Computed values

formula & space group & system & method & remark & result \\
\hline
Al1 As1 H1 Na1 & P6$_3$mc, no. 186 & ε = +2% along [11$\bar{2}$0], all other strain components zero & r2SCAN & - & lowest optical phonon at the zone centre (negative if imaginary) 57.20 cm⁻¹; mean electronic relative permittivity 5.772; long-wavelength refractive index (mean over directions) 2.402 \\
Cd2 La3 Zn1 & P4/mmm, no. 123 & - & PET-MAD-S 1.6 (machine-learned potential) & - & lowest optical phonon at the zone centre (negative if imaginary) 46.86 cm⁻¹ \\
Cr1 F6 Ge1 In1 & P3, no. 143 & - & r2SCAN+rVV10 & doubtful & lowest optical phonon at the zone centre (negative if imaginary) 56.54 cm⁻¹ \\
Cu2 In4 P1 S4 Sb1 & C222, no. 21 & - & PET-OMat-S (machine-learned potential) & - & lowest optical phonon at the zone centre (negative if imaginary) 41.02 cm⁻¹ \\
BaZnO2 & Cmcm & at 5 GPa & PBEsol & - & lowest optical phonon at the zone centre (negative if imaginary) 82.58 cm⁻¹; mean lattice thermal conductivity at 300 K 5.738 W/(m K); mean lattice thermal conductivity at 300 K with a single isotope of each element 5.780 W/(m K) \\
Pt1 Rb2 S2 & Immm, no. 71 & - & PBEsol & - & lowest optical phonon at the zone centre (negative if imaginary) 59.84 cm⁻¹ \\
MgScCu2 & Fm-3m & +1% biaxial strain in the (111) plane & SevenNet-l3i5 (machine-learned potential) & - & lowest optical phonon at the zone centre (negative if imaginary) 108.5 cm⁻¹ \\
Ag1 Au1 & Pmma, no. 51 & with the lattice vectors of PdAu & PBEsol & - & lowest optical phonon at the zone centre (negative if imaginary) 63.92 cm⁻¹ \\
Lu2 O4 Zn1 & Fd$\bar{3}$m, no. 227 & - & r2SCAN & - & lowest optical phonon at the zone centre (negative if imaginary) 43.17 cm⁻¹ \\
C$_5$H$_5$N$_3$O & P$\bar{1}$, no. 2 & under 6 GPa pressure & r2SCAN+D3(BJ) & - & lowest optical phonon at the zone centre (negative if imaginary) 66.70 cm⁻¹ \\
Cd1 Cu1 Mg2 S4 & R3m, no. 160 & - & PET-MAD-S 1.6 (machine-learned potential) & - & lowest optical phonon at the zone centre (negative if imaginary) -59.25 cm⁻¹ \\
Ag3 S2 Se2 V1 & Cmm2, no. 35 & with the lattice vectors of Na$_3$VS$_2$Se$_2$ & r2SCAN & - & lowest optical phonon at the zone centre (negative if imaginary) -69.01 cm⁻¹ \\
Nd3SrN & Pm-3m & - & HSE06 & - & lowest optical phonon at the zone centre (negative if imaginary) -143.4 cm⁻¹ \\
Al3 As1 Bi3 In1 & Amm2, no. 38 & with the lattice vectors of InAl$_3$AsSb$_3$ & rev-vdW-DF2 & - & lowest optical phonon at the zone centre (negative if imaginary) 25.57 cm⁻¹ \\
Mg1 Pb1 Se3 Zn1 & P3m1, no. 156 & - & BLYP & - & lowest optical phonon at the zone centre (negative if imaginary) 26.26 cm⁻¹ \\
H1 K1 Se1 & Ama2, no. 40 & - & PBEsol & - & lowest optical phonon at the zone centre (negative if imaginary) 30.05 cm⁻¹; mean electronic relative permittivity 2.463; long-wavelength refractive index (mean over directions) 1.569 \\
rhombohedral bismuth & R$\bar{3}$m, no. 166 & (11$\bar{2}$0)-plane biaxial strain: -1.6% & LDA & - & lowest optical phonon at the zone centre (negative if imaginary) 55.74 cm⁻¹ \\
Sr3Zn3BiAs2H3 & R3 & at 7.5 GPa & PET-OMat-S (machine-learned potential) & - & lowest optical phonon at the zone centre (negative if imaginary) 73.09 cm⁻¹ \\
HP3-silicon disulfide & - & (110)-plane biaxial strain: +0.8% & PBEsol & - & lowest optical phonon at the zone centre (negative if imaginary) 112.5 cm⁻¹; mean lattice thermal conductivity at 300 K 10.52 W/(m K); lattice thermal conductivity across the c axis at 300 K 9.430 W/(m K); lattice thermal conductivity along the c axis at 300 K 12.69 W/(m K); mean lattice thermal conductivity at 300 K with a single isotope of each element 10.68 W/(m K) \\
Pt3 Rh1 & Pm$\bar{3}$m, no. 221 & (001)-plane biaxial strain: +2.4% & r2SCAN & - & lowest optical phonon at the zone centre (negative if imaginary) 108.7 cm⁻¹ \\
Cd4 S1 Te3 & Amm2, no. 38 & - & PBEsol & - & lowest optical phonon at the zone centre (negative if imaginary) 25.58 cm⁻¹; mean lattice thermal conductivity at 300 K 3.523 W/(m K); mean lattice thermal conductivity at 300 K with a single isotope of each element 3.565 W/(m K) \\
NiAs-type IrSn & - & (11$\bar{2}$0) in-plane biaxial strain of +1.5%, no out-of-plane cell relaxation & MACE-MPA-0 (machine-learned potential) & - & lowest optical phonon at the zone centre (negative if imaginary) 85.15 cm⁻¹ \\
CsLiGeF6 & P312 & +3% biaxial strain in the (0001) plane, other dimensions held & r2SCAN & - & lowest optical phonon at the zone centre (negative if imaginary) 45.24 cm⁻¹ \\
Bi1 O6 Sb1 Sr2 & R$\bar{3}$, no. 148 & - & vdW-DF & - & lowest optical phonon at the zone centre (negative if imaginary) 81.93 cm⁻¹ \\